DFT results

Formula, Symmetry, System, Functional, Remark, Result
monoclinic ZrO2, P2_1/c, defect pair of carbon substituting for oxygen and hafnium substituting for zirconium, HSE, C_O–Hf_Zr(+6) may not be converged, magnetic moment (q = +6) 0 μB
zinc-blende GaAs, -, tin substituting for gallium, HSE, -, magnetic moment (q = +1) 0 μB
3C-SiC, F-43m, defect pair of aluminum substituting for silicon and a silicon vacancy defect, HSE, Al_Si–v_Si can rearrange into a lower defect, magnetic moment (q = -2) 3 μB